* tetragonal lithium metaborate, temperature: 300: r2SCAN lattice thermal conductivity along c at 300 K by the Boltzmann equation in r2SCAN 37.79 W/(m K)
* LaTaO4 in P21/c, temperature: 300: r2SCAN lattice thermal conductivity along c at 300 K by the Boltzmann equation in r2SCAN 3.18 W/(m K)